Computed values

Crystal, Space group, Method, Conventional cell volume (Z = 16) [Å³], Volume per atom [Å³]
cubic Ta3Cr3N, Fd-3m, DFT (r2SCAN), 1484, 13.25